DFT results

r2SCAN meta-GGA run on BaTa2O6 (space group Amm2) finished: unit cell volume = 264.8 Å³, number of formula units Z = 2, volume per atom = 14.71 Å³